DFT results

Y4GaGe2 (I-42d)
functional: r2SCAN
volume of the conventional unit cell (28 atoms): 697.5 Å³

Mn4FeGe (Cmmm)
functional: r2SCAN
unit cell volume (Z = 2): 160.1 Å³
volume per atom: 13.34 Å³

bismuth scandate (BiScO3) (R3c)
functional: optB86b-vdW
unit cell volume (hexagonal axes, 30 atoms): 409.3 Å³

MoFeB8 (C2/m)
functional: PBE
unit-cell volume (Z = 2): 159.3 Å³
volume per atom: 7.964 Å³

PaPd2Ga (Pnma)
functional: r2SCAN
conventional cell volume: 296.3 Å³
number of atoms in the cell: 16

La2BiOF (I-4m2)
functional: r2SCAN
unit cell volume (Z = 2): 226.0 Å³

CsBrF6 (R-3m)
functional: r2SCAN
volume of the conventional unit cell (hexagonal axes): 442.1 Å³
number of formula units Z: 3

Na6CuS4 (P6_3mc)
functional: PBEsol
cell volume V: 457.2 Å³
number of formula units Z: 2

ordered In0.5Ga0.5As (Cm)
functional: r2SCAN
cell volume V: 611.0 Å³
number of atoms in the cell: 24
volume per atom: 25.46 Å³

WPdNi6 (P4/mmm)
functional: r2SCAN
unit-cell volume: 92.90 Å³
number of formula units Z: 1

Ru2VGe (Fm-3m)
functional: r2SCANh
unit cell volume: 212.8 Å³
number of atoms in the cell: 16
volume per atom: 13.30 Å³

BaCuV2O7 (Pnma)
functional: r2SCAN+U
cell volume V (44 atoms): 622.6 Å³